Q: What does r2SCAN+U give for Mn2CrTaO6 (space group R3) (at 300 K)?
A: The lattice thermal conductivity κL is 6.0 W/(m·K), the phonon thermal conductivity of the isotopically pure crystal is 6.0 W/(m·K), the κph with boundary scattering for 100 nm grains is 3.3 W/(m·K), the lattice thermal diffusivity is 2.0 mm²/s, the isochoric volumetric heat capacity is 2.95 MJ/(m³ K) and the mode-heat-capacity-weighted average anharmonic linewidth as a percentage of frequency is 2.6.

Q: What does r2SCAN+rVV10 give for P4/mmm FeNi(100) on I4/mmm Pt2Si(112)?
A: The work of separation W_sep is 3.53 J/m2, the closest atomic contact across the interface is 2.22 angstrom and the V_CPD is -0.85 eV.

Task: estimate the r2SCAN result for samarium sesquioxide (Sm2O3) (space group C2/m).
Answer: phonon free energy at 50 K 53 meV per atom, phonon free energy at 100 K 50 meV per atom, phonon free energy at 200 K 38 meV per atom, phonon free energy at 298 K 17 meV per atom, phonon free energy at 600 K -86 meV per atom and phonon free energy at 1000 K -280 meV per atom

Task: estimate the r2SCAN result for Co7 Mn2 Nb3 (space group R-3m).
Answer: d ln μ/d ln V of the magnetic moment μ 1.72 and K 154 GPa

Q: What does r2SCAN give for Hg1 O6 Os1 Sr2 (space group R3)?
A: The mn* parallel to the (001) plane is 6.4 mₑ.

Task: estimate the HSE06 result for Ge1 O8 Si1 Ti2 (space group I-4m2).
Answer: theoretical band gap Eg 4.36 eV

Q: What does PET-OMat-S (machine-learned potential) give for Mn1 Pt2 Zr1 (space group P4/mmm)?
A: The compression modulus is 130 GPa.

Task: estimate the r2SCAN0 result for Al2 Ge2 Se1 Te1 (space group P2/m) (on the lattice of Al2Si2TeSe).
Answer: theoretical band gap Eg 2.23 eV

Task: estimate the LDA result for a (010)-oriented Ag2 Se2 Sn1 Te1 surface (space group Cmc2_1) (7.5 Å film).
Answer: E_vac − E_VBM 5.28 eV

Task: estimate the r2SCAN result for Ag4 Ca2 Ga1 Zn3 (space group P-4m2).
Answer: unscreened plasma frequency 5.72 eV, Fermi-surface rms average of vF 7.24 ×10⁵ m/s, resistivity–mean free path product (ρλ) 11.7 ×10⁻¹⁶ Ω m², minimum plasma energy ħω_p 4.94 eV, maximum plasma frequency 6.08 eV and electrical resistivity times electron mean free path (ρ·λ) for transport along the best axis 10.2 ×10⁻¹⁶ Ω m²

Q: What does r2SCAN give for the a-ZrO2/largely disordered BaZr interface, with 7 interfacial O atoms per nm² (remark: a learned potential made the glass)?
A: The work function of the separated electrode is 2.678 eV.

Task: estimate the r2SCAN shifted to the HSE06 gap result for fergusonite lutetium orthoniobate.
Answer: refractive index n along [010] at λ = 589 nm 2.12, n(589 nm) nearly ⊥ bc 2.16 and index of refraction at 589 nm for light polarized 7° from the c-axis 2.25

Task: estimate the r2SCAN+rVV10 result for chalcopyrite CdSnSb2.
Answer: centroid of the phonon DOS 114 1/cm, Debye temperature from the mean phonon frequency 219 K, largest phonon band gap 10 1/cm, ZPE 21.3 meV per atom and heat capacity per unit mass at constant volume and 298 K 0.204 kJ/(kg K)

Q: What does r2SCAN give for Au2 Sc3 Zn1 (space group P4/mmm)?
A: The width of the hyperbolic region is 0.00 eV and the average interband contribution to Im(ε) in the 800–2500 nm range is 25.

Task: estimate the r2SCAN result for Ag1 In3 La3 Rh2 (space group P-62m).
Answer: lanthanum 5d density of states at the Fermi energy per eV per lanthanum atom 0.74, lanthanum 4f density of states at the Fermi energy per eV per lanthanum atom 0.11, rhodium 4d density of states at the Fermi energy per eV per rhodium atom 0.39, silver 4d density of states at the Fermi energy per eV per silver atom 0.063, indium 5s density of states at the Fermi energy per eV per indium atom 0.037 and indium 5p density of states at the Fermi energy per eV per indium atom 0.67

Task: estimate the revTPSS result for mercury monochloride (HgCl) (space group I4/mmm).
Answer: formation enthalpy -0.53 eV atom⁻¹
When HgCl (I4/mmm) is measured, the formation enthalpy is -265.22 kJ/mol for Hg2Cl2, or -0.68721 eV/atom (298 K).

Q: What does r2SCAN with HSE06 band edges give for a P-on-As antisite in As1 P1 Si1 Zn1 (space group I2_12_12_1) (in the growth that favours it most)?
A: The formation energy (EF = Eg/2) is -0.05 eV.

Q: What does HSE06 give for Au1 Cu5 Ge2 Mg8 (space group C2/m)?
A: The theoretical band gap Eg is 0.00 eV.

Task: estimate the r2SCAN result for Bi4 Pd15 V1 (space group P4/mmm).
Answer: DOS at the Fermi level (SOC included) 0.70 per eV per atom

Task: estimate the r2SCAN result for Al2 N2 O3 Si1 Sr1 (space group P2_12_12_1).
Answer: root mean square displacement (RMSD) of Sr along the crystallographic a axis at 298 K 0.093 angstrom, u_rms(Sr) along b at 298 K 0.089 angstrom, rms thermal displacement of Sr atoms parallel to c at 298 K 0.090 angstrom, root mean square displacement (RMSD) of Al along the crystallographic a axis at 298 K 0.063 angstrom, u_rms(Al) along b at 298 K 0.062 angstrom and rms thermal displacement of Al atoms parallel to c at 298 K 0.067 angstrom

Q: What does r2SCAN give for Hf2 Zn1 Zr1 (space group P4mm)?
A: The hafnium 5d density of states at the Fermi energy per eV per hafnium atom is 0.81, the zirconium 4d density of states at the Fermi energy per eV per zirconium atom is 1.26 and the zinc 3d density of states at the Fermi energy per eV per zinc atom is 0.014.

Q: What does r2SCAN+D3(BJ) give for the (100) surface of SrRh2SiAs (space group I4mm) (6.2 Å film)?
A: The electronic DOS in a window of about ±0.2 eV centered on the Fermi energy is 0.475 states/eV per atom.

Task: estimate the r2SCAN result for Ag4 S4 Si1 (space group C2).
Answer: energy above hull (E_hull) 87 meV per atom, cohesion energy 3.39 eV atom⁻¹ and volumetric mass density 5.26 g cm⁻³

Task: estimate the HSE06 result for Cd5 Hg1 Se4 Te2 (space group P3m1).
Answer: theoretical band gap Eg 0.58 eV

Q: What does rVV10 give for a sheet of Zr2Sn3Se10 (space group C2/m) (2 layers)?
A: The cleavage energy Ecl is 0.41 J/m2.

Q: What does r2SCAN give for S3 Si1 Y4 (space group I4/mmm)?
A: The average volume per atom is 22.2 A^3/atom.

Q: What does r2SCAN give for chalcopyrite NaPN2 (space group I-42d)?
A: The root-mean-square displacement of Na along one axis at 0 K is 0.063 angstrom, the root-mean-square displacement of P along one axis at 0 K is 0.037 angstrom and the root-mean-square displacement of N along one axis at 0 K is 0.052 angstrom.

Q: What does r2SCAN give for Ag2 Ga2 La1 Sr1 (space group P-3m1) (remark: doubtful: the k-mesh, or the interpolation on it, may be too coarse)?
A: The cell length a is 4.643 angstrom, the unit cell dimension c is 8.133 angstrom and the largest Sr–ligand distance in the first coordination shell is 4.067 angstrom.

Task: estimate the r2SCAN with HSE06 band edges result for an Al-for-Si substitution in chalcopyrite cadmium silicon diarsenide (in the growth that favours it most).
Answer: formation energy at the VBM for charge state 0 0.75 eV and formation energy at the VBM for charge state -1 0.77 eV

Task: estimate the MS-B86bl result for Cr1 Cu2 Ge1 Se4 (space group I-42m).
Answer: electronic DOS in a window of about ±0.2 eV centered on the Fermi energy 0.231 states/eV per atom, spin polarization near the Fermi level 99.98 % and maximum local spin moment 3.759 μ_B

Q: What does r2SCAN give for a (20-1)-oriented Cu3 S2 Te1 surface (space group C2/m)?
A: The work function Φ is 5.18 eV.

Task: estimate the r2SCAN+rVV10 result for S5 Si2 (space group Cmcm).
Answer: net magnetization 0.00 μ_B/atom